Simulation summary

With r²SCAN, we obtain for a (001)-oriented surface of lanthanum iron oxide (La3FeO7) (space group Cmcm) (terminated by half a layer of LaFe, with 2 O beneath) a moment within spheres of topmost atoms (Fe) of 2.03 μB. Calculations on a (10-1)-oriented surface of KMnF4·H2O (space group C2/c) (H-terminated, with HO beneath) with r2SCAN+U yield a moment within spheres of topmost atoms (Mn) of 3.24 μB. Calculations on a (100)-oriented surface of vanadium telluride (VTe4) (space group P4/mcc) (Te-terminated, with Te and V beneath) with r2SCAN+rVV10 yield a moment within spheres of topmost atoms (V) of 1.78 μB. Calculations on a (10-14)-oriented surface of CaFe2O(BO3)2 (space group R32) (O-terminated, with Fe beneath) with r2SCAN+U yield a moment within spheres of topmost atoms (Fe) of 3.61 μB. With r2SCAN+U, we obtain for the (01-12) surface of NiPdO3 (space group R-3) (ending in 2 O over Ni) a moment within spheres of topmost atoms (Ni) of 1.59 μB. With r²SCAN, we obtain for a (20-1)-oriented surface of titanium iron silicide (Ti2FeSi2) (space group C2/m) (Ti-terminated, with Si, Ti and Si beneath) a moment within spheres of topmost atoms (Fe) of 1.66 μB. With r²SCAN, we obtain for the (100) surface of YIrO4 (space group P21/c) (ending in O over Y, O and IrO) a moment within spheres of topmost atoms (Ir) of 0.73 μB. With r²SCAN, we obtain for the (001) surface of ErMn2Si2 (space group I4/mmm) (ending in half a plane of Er over Si) (remark: 4f moments left out) a moment within spheres of topmost atoms (Mn) of 2.58 μB. With r²SCAN, we obtain for a (010)-oriented surface of 6H-perovskite Ba3BiRu2O9 (terminated by half a layer of Ba2Bi2, with O beneath) a moment within spheres of topmost atoms (Ru) of 1.27 μB. With r²SCAN, we obtain for a (0001)-oriented surface of chromium titanium sulfide (CrTi3S6) (space group R-3) (terminated by half a layer of Cr, with 3 S beneath) a moment within spheres of topmost atoms (Cr) of 3.52 μB. With r²SCAN, we obtain for a (110)-oriented surface of copper vanadium oxide (Cu2V2O7) (space group Fdd2) (terminated by 3 O (out of CuVO4), with CuVO (out of CuVO4) and V beneath) a moment within spheres of topmost atoms (Cu) of 0.59 μB. With r2SCAN+U, we obtain for the (100) surface of Ba5Co5O14 (space group C2) (ending in Ba2CoO2 over O) a moment within spheres of topmost atoms (Co) of 2.60 μB and a moment within spheres of topmost atoms (O) of 0.27 μB. With r²SCAN, we obtain for a (100)-oriented surface of strontium ruthenium oxide (Sr7Ru4O19) (space group C2/m) (terminated by 2 O, with SrO beneath) a moment within spheres of topmost atoms (Ru) of 0.60 μB. With r2SCAN+U, we obtain for a (01-15)-oriented surface of Ba2La2CoTe2O12 (space group R-3) (terminated by O (out of TeO3), with LaO2, Ba, O, TeO2 (out of TeO3), Co, TeO3, O, Ba, LaO2, LaO2, Ba, O, TeO3 and Co beneath) a moment within spheres of topmost atoms (Co) of 2.46 μB. Calculations on a (010)-oriented surface of CePt intermetallic (space group Cmcm) (Ce-terminated, with Pt beneath) with r²SCAN yield a moment within spheres of topmost atoms (Ce) of 1.09 μB. Calculations on a (101)-oriented surface of magnesium nickel tin oxide (MgNiSnO4) (space group Imma) (terminated by half a layer of Ni, with Mg beneath) with r2SCAN+U yield a moment within spheres of topmost atoms (Ni) of 1.55 μB.